Compound	Symmetry	System	Theory	Remark	Result	experiment
Al₂ZnGeO₆	R3, no. 146	keeping the Sc₂ZnGeO₆ lattice	HSE06	-	lowest q = 0 optical phonon frequency ν_opt (minus sign if imaginary) 49.86 1/cm	-
NbVW	P3̄m1, no. 164	[0001]–[11̄00] shear strain: +3.6%	HSE06	-	lowest q = 0 optical phonon frequency ν_opt (minus sign if imaginary) 130.7 1/cm	-
CuInSnS₄	I4̄, no. 82	-	r2SCAN	-	lowest q = 0 optical phonon frequency ν_opt (minus sign if imaginary) 79.92 1/cm	-
HgBe₃S₂Se₂	Pmm2, no. 25	-	PBEsol	-	lowest q = 0 optical phonon frequency ν_opt (minus sign if imaginary) 32.58 1/cm; mean clamped-ion dielectric constant 7.028; isotropically averaged refractive index n(λ → ∞) 2.651	-
Mg₂HfZn₃	P4/mmm, no. 123	-	r2SCAN	-	lowest q = 0 optical phonon frequency ν_opt (minus sign if imaginary) 88.13 1/cm	-
TiRuPt2Si5	P3m1	-	PET-OMat-S (machine-learned potential)	-	lowest q = 0 optical phonon frequency ν_opt (minus sign if imaginary) 54.57 1/cm	-
Sc₃Zn₄Si₂	P6̄2m, no. 189	-	PBEsol	-	lowest q = 0 optical phonon frequency ν_opt (minus sign if imaginary) 133.3 1/cm; basal-plane ρ_e-ph at 300 K 32.98 micro-ohm cm; phonon-limited resistivity along the c axis at 300 K 34.22 micro-ohm cm; λ 0.217; electronic MFP λ_e (T = 300 K) 8.495 nm	-
YScCu₂O₄	P3̄m1, no. 164	-	PBEsol	-	lowest q = 0 optical phonon frequency ν_opt (minus sign if imaginary) 42.48 1/cm; mean clamped-ion dielectric constant 5.596; isotropically averaged refractive index n(λ → ∞) 2.366; signed birefringence (n_ε − n_ω) -0.147	-
PtAu	R3̄m, no. 166	-	EAM (force field)	-	lowest q = 0 optical phonon frequency ν_opt (minus sign if imaginary) 57.86 1/cm	-
BaMnGe	P4/nmm, no. 129	1 GPa	SevenNet-l3i5 (machine-learned potential)	doubtful: it relaxed to a cell whose proportions differ from the given one's by over 8%	lowest q = 0 optical phonon frequency ν_opt (minus sign if imaginary) 66.17 1/cm	-
Sc2ZrPdPt2	C2/c	-	PBEsol	-	lowest q = 0 optical phonon frequency ν_opt (minus sign if imaginary) -57.01 1/cm	-
AuCuAl	P3m1, no. 156	-	MACE-MPA-0 (machine-learned potential)	-	lowest q = 0 optical phonon frequency ν_opt (minus sign if imaginary) 80.06 1/cm	-
SrYInSnO₆	R3, no. 146	-	MACE-MPA-0 (machine-learned potential)	-	lowest q = 0 optical phonon frequency ν_opt (minus sign if imaginary) 104.3 1/cm	-
IBr₃	P1̄, no. 2	2 GPa	rVV10	-	lowest q = 0 optical phonon frequency ν_opt (minus sign if imaginary) 43.21 1/cm	-
Ti₂Ir₃Al	P4/mmm, no. 123	-	PBEsol	-	lowest q = 0 optical phonon frequency ν_opt (minus sign if imaginary) 72.59 1/cm	-
Cd₂SiTe₄	I4̄2m, no. 121	-	PBEsol	-	lowest q = 0 optical phonon frequency ν_opt (minus sign if imaginary) 43.07 1/cm; mean clamped-ion dielectric constant 8.785; isotropically averaged refractive index n(λ → ∞) 2.964; signed birefringence (n_ε − n_ω) -0.021	-
Ti₃IrRhIn₃	P6̄, no. 174	-	PET-MAD-S 1.6 (machine-learned potential)	-	lowest q = 0 optical phonon frequency ν_opt (minus sign if imaginary) 77.82 1/cm	-
MnGeI₄	C2/m, no. 12	-	rVV10	-	lowest q = 0 optical phonon frequency ν_opt (minus sign if imaginary) 47.89 1/cm	-
wurtzite CdTe	-	+0.5% axial strain in the [0001] direction	sX-LDA	-	lowest q = 0 optical phonon frequency ν_opt (minus sign if imaginary) 30.22 1/cm	-
ordered InTe₀.₅Se₀.₅	P4mm, no. 99	-	HSE06	-	lowest q = 0 optical phonon frequency ν_opt (minus sign if imaginary) 40.68 1/cm	-
B₂Al₄N₃As₃	P3m1, no. 156	-	PBEsol	-	lowest q = 0 optical phonon frequency ν_opt (minus sign if imaginary) -43.53 1/cm	-
CdAlSbTe	R3m	-	PBEsol	-	lowest q = 0 optical phonon frequency ν_opt (minus sign if imaginary) 36.35 1/cm	-
VWTi₂Si₄	Pmm2, no. 25	-	SevenNet-l3i5 (machine-learned potential)	-	lowest q = 0 optical phonon frequency ν_opt (minus sign if imaginary) 82.20 1/cm	-
ordered WSi₀.₇₅Ge₀.₂₅	C2/m, no. 12	-	PBEsol	doubtful: it relaxed to a cell whose proportions differ from the given one's by over 8%	lowest q = 0 optical phonon frequency ν_opt (minus sign if imaginary) 89.14 1/cm; λ 0.885; electronic MFP λ_e (T = 300 K) 2.907 nm	-
alpha-Si₃N₄	-	+4.5% (112̄0) biaxial strain, out-of-plane dimension fixed	PBEsol	doubtful: the cell isn't fully relaxed	lowest q = 0 optical phonon frequency ν_opt (minus sign if imaginary) 202.4 1/cm; mean clamped-ion dielectric constant 4.502; isotropically averaged refractive index n(λ → ∞) 2.122	unstrained Si3N4 (amorphous): electronic permittivity = 3.8; unstrained Si3N4 (α, P31c): refractive index = 2.1 (single crystal)
TaZr₂W₂Mo	Amm2, no. 38	-	PBEsol	-	lowest q = 0 optical phonon frequency ν_opt (minus sign if imaginary) 108.7 1/cm; λ 1.088; electronic MFP λ_e (T = 300 K) 3.474 nm	-
YZnNiSn₂	I4̄m2, no. 119	-	r2SCAN	-	lowest q = 0 optical phonon frequency ν_opt (minus sign if imaginary) -55.37 1/cm	-
AlBAsSb	Pmm2	+0.5% biaxial strain in the (001) plane	r2SCAN	-	lowest q = 0 optical phonon frequency ν_opt (minus sign if imaginary) 89.38 1/cm; average lattice thermal conductivity at 300 K 48.73 W m⁻¹ K⁻¹; average κ_L at 300 K (isotopically pure) 50.91 W m⁻¹ K⁻¹	-
Ti₄SnGeAs₂Te₄	I4̄2m, no. 121	-	rVV10	-	lowest q = 0 optical phonon frequency ν_opt (minus sign if imaginary) 66.20 1/cm	-
Nb₂Pd	Fmmm, no. 69	+0.5% (100) biaxial strain	HSE06	-	lowest q = 0 optical phonon frequency ν_opt (minus sign if imaginary) 77.38 1/cm	-
Ca₂LaBiO₆	R3̄, no. 148	-	HSE06	-	lowest q = 0 optical phonon frequency ν_opt (minus sign if imaginary) 127.9 1/cm	-
AlB2P2As	I-4m2	+3% biaxial strain in the (100) plane	r2SCAN	-	lowest q = 0 optical phonon frequency ν_opt (minus sign if imaginary) 161.2 1/cm; average lattice thermal conductivity at 300 K 91.36 W m⁻¹ K⁻¹; in-plane (⊥ c) lattice thermal conductivity at 300 K 109.2 W m⁻¹ K⁻¹; average κ_L at 300 K (isotopically pure) 93.19 W m⁻¹ K⁻¹	-